Simulation summary

At the r2SCAN with the gap of HSE06, with independent particles level, La2HfTiO4N2 (P21) shows a film extinction coefficient at 532 nm of 0.00 and a n (film, λ = 532 nm) of 2.57.